MgAg2Ga [Fm-3m] by r2SCAN -> single-crystal elastic constant C11 93.3 GPa, single-crystal elastic constant C12 79.6 GPa, single-crystal elastic constant C44 54.2 GPa
FeAsP [Pmn21], at 300 K by r2SCAN -> frequency at 50% cumulative lattice thermal conductivity for 100 nm grains 163 cm-1, frequency at 90% cumulative lattice thermal conductivity for 100 nm grains 295 cm-1